DFT results

With r2SCAN with spin–orbit coupling, we obtain for Ta2NbFe8Ga (P3m1) a μ₀M_spin of 1.17 T.